When CdPb6STe6 in R3m is calculated with PET-OMAD-S (machine-learned potential), the unit cell volume (hexagonal axes) is 1314 Å³ and the number of formula units Z is 3. We ran PBE+D3(BJ) on CuLi2ClBr2 in P3m1 and found that its unit cell volume is 109.2 Å³ and its number of atoms in the cell is 6. When Sn3Th5 in P6_3/mcm is calculated with r2SCAN meta-GGA, the unit cell volume (16 atoms) is 500.6 Å³ and the volume per atom is 31.29 Å³. We ran r²SCANh on CdAg2SiS4 in I-42m and found that its unit cell volume (Z = 2) is 356.2 Å³. We ran r2SCAN meta-GGA on InP3 in R-3m and found that its unit cell volume (hexagonal axes) is 489.4 Å³ and its number of atoms in the cell is 24. When Ca2SSe in I-42d is calculated with AM05, the unit cell volume is 521.5 Å³ and the number of formula units Z is 4. We ran r2SCAN meta-GGA on Ga5Ag3Sr2 in P-4m2 and found that its unit cell volume (Z = 1) is 218.4 Å³. When Ti3S3Se2Te in R3 is calculated with r²SCAN+D3(BJ), the unit cell volume (hexagonal axes) is 579.9 Å³, the number of formula units Z is 3 and the volume per atom is 21.48 Å³. When Pb2SrTeO6 in R-3 is calculated with r2SCAN meta-GGA, the unit cell volume (hexagonal axes) is 463.8 Å³, the number of formula units Z is 3 and the volume per atom is 15.46 Å³. When SnInCuBa in R3m is calculated with PET-OMat-S (machine-learned potential), the unit cell volume (hexagonal axes, 12 atoms) is 355.9 Å³. We ran MACE-MPA-0 (machine-learned potential) on Ti2MnTl in P4/mmm and found that its unit cell volume (Z = 1) is 66.86 Å³ and its volume per atom is 16.72 Å³. We ran DFT (PBEsol) on CdGePAs in I2_12_12_1 and found that its unit cell volume (16 atoms) is 376.8 Å³.